Calculated properties

Task: estimate the DFT-r2SCAN result for monoclinic K2Ag2US4 (space group C2/m).
Answer: ΔH_f -1.24 eV/atom

Task: estimate the DFT-PBEsol result for orthorhombic Sc3Pb7 (space group Cmmm) (lattice fixed to that of Gd3Pb7).
Answer: DOS near E_F (about ±0.2 eV) 0.600 states/eV per atom

Q: What does DFT-r2SCAN give for LaCo2Zn9 (space group I41/amd)?
A: The N_5d(E_F) of La in states/(eV·La atom) is 0.87, the N_4f(E_F) of La in states/(eV·La atom) is 0.099, the N_3d(E_F) of Co in states/(eV·Co atom) is 1.10 and the N_3d(E_F) of Zn in states/(eV·Zn atom) is 0.010.

Q: What does PBEsol+D3(BJ) give for rhombohedral HgBeS2 (space group R3m)?
A: The ΔH_f is -0.59 eV/atom.

Q: What does DFT-r2SCAN give for a (001) slab of tetragonal HfIn (space group P4/mmm) (Hf-terminated, with In beneath and, on the other side, In-terminated, with Hf beneath)?
A: The γ_avg is 1.87 J m-2 and the average tensile surface stress (τ_11 + τ_22)/2 is 1.5 N/m.

Task: estimate the r²SCAN+rVV10 result for C15H14N4O4 (space group P-1).
Answer: ΔH_f -0.05 eV/atom

Task: estimate the DFT-r2SCAN result for hexagonal Y3Ir2PdIn3 (space group P-62m).
Answer: shear modulus G 36.5 GPa, Young's modulus E 98.6 GPa, Poisson's ratio ν 0.35, ρ 9.55 g/cm3, bulk modulus of elasticity 111 GPa and elastic anisotropy (universal index) 0.61

Task: estimate the DFT-r2SCAN result for hexagonal PdCu2Au3In3 (space group P-62m).
Answer: worst-axis resistivity scaling figure of merit ρ_0 × λ 12.6 ×10⁻¹⁶ Ω m²

Task: estimate the DFT-r2SCAN result for hexagonal RbNaSc2S4 (space group P-6m2).
Answer: hole effective mass m_h* harmonically averaged over directions 0.588 m0

Q: What does DFT-HSE06 give for rhombohedral Mn2GaB6 (space group R-3m) (lattice fixed to that of Al2GaB6)?
A: The lowest zone-center optical phonon frequency (negative if imaginary) is 144.2 1/cm.

Q: What does DFT-HSE06 give for rhombohedral Ca2InTaO6 (space group R3)?
A: The HSE06 BTE lattice thermal conductivity κ_L in the best-conducting direction at 300 K is 6.66 W/m·K.

Task: estimate the DFT-r2SCAN result for orthorhombic PbV2O6 (space group Pnma).
Answer: elastic tensor component C44 46.3 GPa, elastic tensor component C55 25.6 GPa and elastic tensor component C66 49.0 GPa

Q: What does DFT-r2SCAN give for tetragonal Hf4TiZn (space group P4/mmm)?
A: The cell volume per atom is 20.3 Å³/atom.

Q: What does DFT-r2SCAN give for trigonal Y2MgRh3 (space group P-3m1)?
A: The density of states at the Fermi level is 0.30 per eV per atom.

Task: estimate the DFT-r2SCAN result for alpha-AgAlO2 (absolute temperature 600 K).
Answer: third- to second-order force ratio F_3/F_2 in percent at classical thermal displacements 20, percentage contribution of four-phonon processes to the scattering of heat-carrying phonons 18 and percentage contribution of tunneling to thermal conductivity 2

Task: estimate the DFT-r2SCAN result for the 121Sb Mössbauer spectrum of Hf3TaSb (space group C2/m).
Answer: δ_IS (Sb, rel. to InSb) 2.25 mm/s, eQV_zz(Sb) -4.64 mm/s, principal component of the electric field gradient at the antimony site 10.6 ×10²¹ V/m² and asymmetry parameter of the electric field gradient at Sb 0.10